crystal & symmetry & case & functional & remark & result \\
\hline
Y2Ti2O5Se2 & I4/mmm & mobile holes (h⁺) & r2SCAN+SOC & The undoped crystal's own electrons and holes change the coefficient by 10 μV/K or more up to 10¹⁹ per cm³ at 600 K and up to 10²⁰ at 900 K, and the second set's often at heavier doping and lower temperature too. Those values, of which some even have their sign reversed, hang on the gap, and on giving electrons and holes the same relaxation time. r2SCAN usually makes a gap too narrow. HSE06 gives these bands a gap of 1.13 eV & max. power factor/τ (T = 300 K) 4.9 ×10¹⁰ W/(m K² s); max. power factor/τ (T = 600 K) 15 ×10¹⁰ W/(m K² s); max. power factor/τ (T = 900 K) 27 ×10¹⁰ W/(m K² s) \\
weberite-type La3TaO7 & - & mobile holes (h⁺) & r2SCAN+SOC & - & max. power factor/τ (T = 300 K) 8.1 ×10¹⁰ W/(m K² s); max. power factor/τ (T = 600 K) 16 ×10¹⁰ W/(m K² s); max. power factor/τ (T = 900 K) 19 ×10¹⁰ W/(m K² s) \\
La3PtGa5O14 & P321 & mobile holes (h⁺) & r2SCAN+SOC & The holes are so heavy that they may hop rather than move in bands, which the calculation assumes & max. power factor/τ (T = 300 K) 4.9 ×10¹⁰ W/(m K² s); max. power factor/τ (T = 600 K) 3.4 ×10¹⁰ W/(m K² s); max. power factor/τ (T = 900 K) 2.6 ×10¹⁰ W/(m K² s) \\
K2Cd2O3 & P2_1/c & n-type carriers & HSE06+SOC & - & max. power factor/τ (T = 300 K) 2.2 ×10¹⁰ W/(m K² s); max. power factor/τ (T = 600 K) 6.1 ×10¹⁰ W/(m K² s); max. power factor/τ (T = 900 K) 11 ×10¹⁰ W/(m K² s) \\
SrSn4Te5 & Immm & mobile holes (h⁺) & HSE06+SOC & - & max. power factor/τ (T = 300 K) 14 ×10¹⁰ W/(m K² s); max. power factor/τ (T = 600 K) 40 ×10¹⁰ W/(m K² s); max. power factor/τ (T = 900 K) 64 ×10¹⁰ W/(m K² s) \\
MgScRhO4 & Imma & n-type carriers & r2SCAN+SOC & - & peak thermoelectric power factor per relaxation time at 300 K for a thermopower magnitude of 100 μV/K or more 9.7 ×10¹⁰ W/(m K² s) \\
PtSe4 & P2_1/c & n-type carriers & r2SCAN+SOC & The undoped crystal's own electrons and holes change the coefficient by 10 μV/K or more up to 10²¹ per cm³ at 300 K, up to 10²¹ at 600 K and up to 10²¹ at 900 K, and the second set's often at heavier doping and lower temperature too. Those values hang on the overlap, and on giving electrons and holes the same relaxation time. r2SCAN can close a real gap. HSE06 gives these bands no gap & max. power factor/τ (T = 300 K) 2.7 ×10¹⁰ W/(m K² s); max. power factor/τ (T = 600 K) 5.6 ×10¹⁰ W/(m K² s); max. power factor/τ (T = 900 K) 6.1 ×10¹⁰ W/(m K² s) \\
weinschenkite (YPO4·2H2O) & - & n-type carriers & r2SCAN+SOC & - & max. power factor/τ (T = 300 K) 3.0 ×10¹⁰ W/(m K² s); max. power factor/τ (T = 600 K) 6.7 ×10¹⁰ W/(m K² s); max. power factor/τ (T = 900 K) 9.7 ×10¹⁰ W/(m K² s) \\
Ag3SeO3F3 & R3 & n-type carriers & r2SCAN+SOC & The undoped crystal's own electrons and holes change the coefficient by 10 μV/K or more up to 10¹⁹ per cm³ at 300 K, up to 10²⁰ at 600 K and up to 10²⁰ at 900 K, and the second set's often at heavier doping and lower temperature too. Those values hang on the overlap, and on giving electrons and holes the same relaxation time. r2SCAN can close a real gap. HSE06 gives these bands a gap of 0.95 eV & max. power factor/τ (T = 300 K) 1.5 ×10¹⁰ W/(m K² s); max. power factor/τ (T = 600 K) 4.7 ×10¹⁰ W/(m K² s); max. power factor/τ (T = 900 K) 9.0 ×10¹⁰ W/(m K² s) \\
Sn3S4 & R-3m & mobile holes (h⁺) & HSE06+SOC & - & max. power factor/τ (T = 300 K) 2.9 ×10¹⁰ W/(m K² s); max. power factor/τ (T = 600 K) 1.9 ×10¹⁰ W/(m K² s); max. power factor/τ (T = 900 K) 3.2 ×10¹⁰ W/(m K² s) \\
chalcopyrite zinc germanium arsenide & I-42d & mobile holes (h⁺) & HSE06+SOC & - & peak thermoelectric power factor per relaxation time at 300 K for a thermopower magnitude of 100 μV/K or more 5.9 ×10¹⁰ W/(m K² s); peak thermoelectric power factor per relaxation time at 600 K for a thermopower magnitude of 100 μV/K or more 26 ×10¹⁰ W/(m K² s); peak thermoelectric power factor per relaxation time at 900 K for a thermopower magnitude of 100 μV/K or more 55 ×10¹⁰ W/(m K² s) \\
rubidium diuranate & P2_1/c & mobile holes (h⁺) & r2SCAN+SOC & - & max. power factor/τ (T = 300 K) 6.5 ×10¹⁰ W/(m K² s); max. power factor/τ (T = 600 K) 12 ×10¹⁰ W/(m K² s); max. power factor/τ (T = 900 K) 15 ×10¹⁰ W/(m K² s) \\